DFT results

compound; symmetry; system; functional; remark; result
MgHgTe2; R3m; -; r2SCAN+rVV10; -; "density 5.86 g/cm³; energy above competing phases 11 meV/atom; cohesive energy 2.48 eV/atom"
SrCaCuSb2; Cmc21; -; r2SCAN+rVV10; -; "width of hyperbolic range 0.00 eV; mean interband ε2 from 800 to 2500 nm 10"
Si(NH3)2F4·2NH3; Cmce; -; r2SCAN+rVV10; -; "energy above hull 0.0 meV/atom; cohesive energy 3.82 eV/atom; density 1.60 g/cm³"
Nb2V3Fe; R-3m; -; r2SCAN meta-GGA; metallic, and in good metals electrons carry most of the heat; "bulk over shear modulus 2.47; longitudinal sound speed 6.29 km/s; transverse sound speed 3.22 km/s; mean sound speed 3.61 km/s; Debye temperature 440 K; minimum lattice thermal conductivity 1.2 W/(m K)"
cubic ZrOS; -; -; HSE06 hybrid DFT; -; magnetic moment 0.00 μB per atom
Ti4Ta2Ga3C3; C2/c; -; r2SCAN meta-GGA; -; "electrons per atom (filled shells, Ti 3d) 2.8; band centre from the Fermi level (filled shells, Ti 3d) -2.47 eV; electrons per atom (filled shells, Ta 5d) 3.9; band centre from the Fermi level (filled shells, Ta 5d) -3.28 eV; electrons per atom (filled shells, Ga 4s) 1.2; band centre from the Fermi level (filled shells, Ga 4s) -6.20 eV"
HfVO4; P2/c; at 600 kelvin; r2SCAN+U; -; "lattice thermal conductivity (a) 4.7 W/(m K); lattice thermal conductivity (b) 3.2 W/(m K); lattice thermal conductivity (c) 4.8 W/(m K)"
CrNi5; Cmmm; -; r2SCAN+rVV10; -; formation energy 0.03 eV per atom
CuScS2; C2/m; -; r2SCAN meta-GGA; -; "energy above hull 0.0 meV/atom; cohesive energy 4.95 eV/atom; density 3.95 g/cm³"
Ag2Mn3Cl8; R-3m; -; r2SCAN+U; -; "energy above hull 10 meV/atom; density 3.59 g/cm³"
Ca2MgAu3Al4; C222; Ga on the Al site (Ga_Al) (site 1 of 3), 1/12 substitution; vdW-DF-cx; doubtful: it includes the strain energy of another functional's geometry; substitution energy 0.22 eV
Li4RhAgSn2; P-4m2; -; r2SCAN meta-GGA; -; calculated band gap 0.00 eV
In4GaAl3As8; I-4m2; -; DFT (PBEsol); -; "lowest optical phonon at the zone centre (negative if imaginary) 42.02 cm⁻¹; mean lattice thermal conductivity at 300 K 16.34 W/(m K); lattice thermal conductivity across the c axis at 300 K 16.84 W/(m K); lattice thermal conductivity along the c axis at 300 K 15.35 W/(m K); mean lattice thermal conductivity at 300 K with a single isotope of each element 16.38 W/(m K)"
Al; Im-3m; (100) surface, ending in Al over Al; r2SCAN meta-GGA; -; tensile surface stress averaged over directions 2.1 N/m
Ba2OS; R-3m; -; r2SCAN + SOC; -; "valence spin splitting 0.00 meV; valence spin splitting coefficient α 0.00 eV Å; conduction spin splitting 0.00 meV; conduction spin splitting coefficient α 0.00 eV Å"
KCd2MoF8; P2/m; -; r2SCAN+U; -; mean spins with what they induce (Mo) 3 μB
Nb2SiTe4; P21/c; I on the Te site (I_Te), 4e site at (0.12, 0.73, 0.88), most favorable growth conditions for the defect; r2SCAN+rVV10 with HSE06 band edges; -; "formation energy with Fermi level at valence band top (charge +1) 1.33 eV; formation energy with Fermi level at valence band top (charge 0) 1.59 eV"
C4H6N4O3S2; P-1; -; mBEEF; -; calculated smallest direct gap 3.731 eV
ScF3; Pm-3m; Hf on Sc's site; r2SCAN with HSE06 band edges; further charges may be stable; "unpaired electrons (charge +1) 0.00; unpaired electrons (charge 0) 1"
Sr2BiAlSe5; Cmc21; at 300 kelvin; r2SCAN+rVV10; -; "lattice thermal conductivity (a) 2.2 W/(m K); lattice thermal conductivity (b) 0.80 W/(m K); lattice thermal conductivity (c) 0.92 W/(m K)"
Sr3SnN; C2/m; -; r2SCAN+rVV10; -; "energy above hull 23 meV/atom; cohesive energy 3.62 eV/atom; density 4.41 g/cm³; formation energy with spin-orbit coupling -0.805 eV/atom"
Sc2WO6; P321; at 600 kelvin; r2SCAN meta-GGA; -; "lattice thermal conductivity 2.5 W/(m K); isotopically pure lattice thermal conductivity 2.5 W/(m K); lattice thermal conductivity in 100 nm grains 2.1 W/(m K); lattice thermal diffusivity 0.76 mm²/s; isochoric heat capacity 3.26 MJ/(m³ K); heat capacity weighted anharmonic linewidth percent of frequency 6.0"
Ni(OH)F; R3m; -; r2SCAN+U+rVV10; -; formation energy -1.61 eV per atom
La2PS; Pmmn; -; r2SCAN+rVV10; -; "wavelength (dip in reflectance) 750 nm; reflectance (dip in reflectance) 2 %"